amorphous Si0.74Zr0.21Al0.05O1.98 / r2SCAN meta-GGA (remark: a learned potential made the glass) / static relative permittivity: 6.016
amorphous Sn51Ga38Zn11 oxide / r2SCAN meta-GGA (remark: a learned potential made the glass) / static relative permittivity: 12.979
amorphous Te-Si (30 at.% Si, balance Te) / r2SCAN meta-GGA (remark: a learned potential made the glass) / static relative permittivity: 10.264
amorphous Ta0.35Hf0.3Si0.29Zr0.06O2.17 / r2SCAN meta-GGA (remark: a learned potential made the glass) / static relative permittivity: 12.7
amorphous Se0.29Te0.29Ge0.27Sb0.15 / r2SCAN meta-GGA (remark: a learned potential made the glass) / static relative permittivity: 24.5
amorphous Zn0.42In0.3Mg0.28O1.15 / r2SCAN meta-GGA (remark: a learned potential made the glass) / static relative permittivity: 13.009